First-principles data

compound & symmetry & system & functional & result \\
\hline
dizirconium carbide & R-3m & no spin & r2SCAN+rVV10 & formation energy -0.73 eV per atom \\
Ba$_{2}$Bi$_{2}$O$_{7}$ & Imma & at 600 K & r2SCAN & cubic-to-harmonic force ratio in percent at classical thermal displacements 24; 100 × τ$_{4ph}$⁻¹/τ$_{total}$⁻¹ for heat-carrying modes 17; 100 × κ$_{C}$/(κ$_{P}$ + κ$_{C}$) 33 \\
DyTmCu$_{2}$O$_{4}$ & P-3m1 & - & r2SCAN & in-plane (ab) electron effective mass 0.88 m0; conduction-band effective mass along c 0.61 m0 \\
KAgAlF$_{6}$ & C2 & - & r2SCAN & avg. NN distance at the K site (6 neighbors) 2.663 Å \\
Rb$_{3}$CeU$_{2}$Se$_{6}$ & C2/m & - & r2SCAN+rVV10 & CBM effective mass 0.50 m0 \\
LaMgReO$_{6}$ & P312 & - & r2SCAN & m$_{h}$* (ab plane) 7.1 m0; c-axis hole mass m$_{h}$,c 2.7 m0 \\
C$_{20}$H$_{22}$N$_{2}$O$_{10}$S$_{2}$Zn & C2/m & - & r2SCAN+rVV10 & mean atomic volume 9.6 Å3/atom \\
MoCr$_{4}$Al & F-43m & +1.5% uniaxial strain along [110], other dimensions held & PBEsol & near-Fermi-level density of states (DOS, window half-width ≈ 0.2 eV) 0.634 states/eV per atom; strain energy 3.342 meV per atom; σ (uniaxial, tension positive) 5.528 GPa \\
Cr2Pd6Pt & Fmmm & - & r2SCAN & worst-axis ρ$_{0λ}$ 10.5 ×10⁻¹⁶ Ω m² \\
La$_{2}$MgIn$_{2}$ & C2/m & - & r2SCAN & C11 65.5 GPa; C12 40.7 GPa; C13 28.3 GPa; C22 87.7 GPa; C23 29.4 GPa; C33 89.4 GPa \\
SnPtO$_{4}$ & C2/m & freestanding sheet, 3 layers & HSE06+D3 & energy of cleavage 0.40 J m⁻² \\
Mg4NiGa3 & Pmm2 & - & r2SCAN & abs. cross section per particle volume (small sphere in water, 400–700 nm) 11 μm²/μm³; abs. cross section per particle volume (small sphere in water, 700–1350 nm) 3.3 μm²/μm³ \\